Calculated properties

When Al2CrS4 [P-1] (evaluated at temperature T = 300 K) is calculated with r2SCAN, the heat-carrier mean free path (median) is 4.7 nm, the median velocity of the phonons responsible for heat conduction is 3.0 km s⁻¹ and the κ-weighted median phonon relaxation time is 1.7 ps.
We ran r2SCAN on ScSbO4 [Cmmm] (evaluated at temperature T = 600 K) and found that its heat-carrier mean free path (median) is 25 nm, its median velocity of the phonons responsible for heat conduction is 4.2 km s⁻¹ and its κ-weighted median phonon relaxation time is 5.9 ps.
When Ba3Sr2Si2N6 [C2/c] (at 300 K) is calculated with r2SCAN, the heat-carrier mean free path (median) is 20 nm, the median velocity of the phonons responsible for heat conduction is 2.1 km s⁻¹ and the κ-weighted median phonon relaxation time is 9.2 ps.
We ran r2SCAN on NaSi2N3 [Cmc21] (at 600 K) and found that its heat-carrier mean free path (median) is 64 nm, its median velocity of the phonons responsible for heat conduction is 5.4 km s⁻¹ and its κ-weighted median phonon relaxation time is 9.5 ps.